formula  space group  functional  result
SrCaNi intermetallic  P2₁/m  r²SCAN+rVV10  energy above the convex hull 44 meV atom⁻¹; cohesive energy per atom 3.04 eV/atom; total DOS at the Fermi energy 0.70 per eV per atom; band-structure Sommerfeld coefficient γ_band 4.95 mJ/(mol K²); density ρ 3.23 g/cm^3
Zr5Ru6Sb  Immm  r2SCAN  energy above the convex hull 40 meV atom⁻¹; cohesive energy per atom 6.38 eV/atom; total DOS at the Fermi energy 0.43 per eV per atom; band-structure Sommerfeld coefficient γ_band 12.1 mJ/(mol K²); density ρ 9.57 g/cm^3; E_form (SOC) -0.642 eV/atom
Mo5Mn5Si6  Amm2  r2SCAN  energy above the convex hull 3 meV atom⁻¹; cohesive energy per atom 4.91 eV/atom; total DOS at the Fermi energy 0.52 per eV per atom; band-structure Sommerfeld coefficient γ_band 19.7 mJ/(mol K²); density ρ 7.27 g/cm^3
scandium cobalt nickel boride (Sc₂Co₅NiB₂)  P4/mbm  r2SCAN  energy above the convex hull 79 meV atom⁻¹; cohesive energy per atom 5.19 eV/atom; total DOS at the Fermi energy 0.48 per eV per atom; band-structure Sommerfeld coefficient γ_band 11.4 mJ/(mol K²); density ρ 7.08 g/cm^3